1. CaRh6Sb4 in P-6m2: r2SCAN hull distance 0.0 meV/atom, energy of cohesion 4.70 eV per atom, DOS(E_F) 0.49 per eV per atom, γ_band 12.8 mJ/(mol K²), crystal density 9.54 g/cm3, ΔH_f (incl. SOC) -0.605 eV per atom
2. Mg₂RhAl₄Ge₂ in I4/mmm: r2SCAN hull distance 24 meV/atom, energy of cohesion 3.86 eV per atom, DOS(E_F) 0.14 per eV per atom, γ_band 2.97 mJ/(mol K²), crystal density 4.20 g/cm3
3. AuSn₆Se₃S₂ in C2/m: r2SCAN+rVV10 hull distance 79 meV/atom, energy of cohesion 3.60 eV per atom, DOS(E_F) 0.29 per eV per atom, γ_band 8.0 mJ/(mol K²), crystal density 6.79 g/cm3, ΔH_f (incl. SOC) -0.350 eV per atom
4. La₁₂Ni₆Ag in Im3̄: r2SCAN hull distance 0.0 meV/atom, energy of cohesion 4.33 eV per atom, DOS(E_F) 0.94 per eV per atom, γ_band 42.2 mJ/(mol K²), crystal density 6.76 g/cm3
5. Sr₃AuGa₃Ge₂ in P6̄2m: r2SCAN hull distance 114 meV/atom, energy of cohesion 3.36 eV per atom, DOS(E_F) 0.21 per eV per atom, γ_band 4.50 mJ/(mol K²), crystal density 6.39 g/cm3, ΔH_f (incl. SOC) -0.574 eV per atom
6. Ti3SnC2 MAX phase in P63/mmc: r2SCAN hull distance 0.0 meV/atom, energy of cohesion 6.32 eV per atom, DOS(E_F) 0.33 per eV per atom, γ_band 4.74 mJ/(mol K²), crystal density 5.97 g/cm3, ΔH_f (incl. SOC) -0.892 eV per atom [experiment: density 5.95 g/cm³ (theoretical density from lattice parameters)]
7. Ba5MgZn4 in P4/mmm: r2SCAN hull distance 34 meV/atom, energy of cohesion 1.91 eV per atom, DOS(E_F) 0.73 per eV per atom, γ_band 17.3 mJ/(mol K²), crystal density 4.56 g/cm3
8. Zr3Co2Pd in P4/mmm: r2SCAN hull distance 32 meV/atom, energy of cohesion 5.51 eV per atom, DOS(E_F) 0.68 per eV per atom, γ_band 9.60 mJ/(mol K²), crystal density 8.01 g/cm3
9. Sc₂SbN in P4/nmm: r2SCAN hull distance 86 meV/atom, energy of cohesion 5.41 eV per atom, DOS(E_F) 0.10 per eV per atom, γ_band 0.92 mJ/(mol K²), crystal density 5.01 g/cm3, ΔH_f (incl. SOC) -1.565 eV per atom
10. NbPt₉Zn₂ in P4/mmm: r2SCAN hull distance 0.0 meV/atom, energy of cohesion 5.57 eV per atom, DOS(E_F) 0.66 per eV per atom, γ_band 18.8 mJ/(mol K²), crystal density 18.2 g/cm3, ΔH_f (incl. SOC) -0.505 eV per atom
11. Fe₂Ni₈In in C2/m: r2SCAN hull distance 85 meV/atom, energy of cohesion 4.50 eV per atom, DOS(E_F) 0.67 per eV per atom, γ_band 17.4 mJ/(mol K²), crystal density 9.07 g/cm3
12. TlAc₃O₃ in C2/m: r2SCAN+rVV10 hull distance 17 meV/atom, energy of cohesion 5.95 eV per atom, DOS(E_F) 0.23 per eV per atom, γ_band 3.78 mJ/(mol K²), crystal density 8.89 g/cm3, ΔH_f (incl. SOC) -2.769 eV per atom
13. BaCo₄Sn₁₂ in Im3̄: r2SCAN hull distance 140 meV/atom, energy of cohesion 3.52 eV per atom, DOS(E_F) 0.46 per eV per atom, γ_band 18.5 mJ/(mol K²), crystal density 7.47 g/cm3, ΔH_f (incl. SOC) 0.017 eV per atom
14. Ti₂Nb₆Mo in P1̄: r2SCAN hull distance 37 meV/atom, energy of cohesion 5.95 eV per atom, DOS(E_F) 1.23 per eV per atom, γ_band 26.10 mJ/(mol K²), crystal density 7.90 g/cm3
15. Ca₃Cu₂ in Cmc2₁: r2SCAN+rVV10 hull distance 0.0 meV/atom, energy of cohesion 3.05 eV per atom, DOS(E_F) 0.64 per eV per atom, γ_band 7.55 mJ/(mol K²), crystal density 3.01 g/cm3
16. Nb₄ZnSnC₂ in P6̄m2: r2SCAN hull distance 57 meV/atom, energy of cohesion 6.15 eV per atom, DOS(E_F) 0.52 per eV per atom, γ_band 9.76 mJ/(mol K²), crystal density 7.92 g/cm3, ΔH_f (incl. SOC) -0.443 eV per atom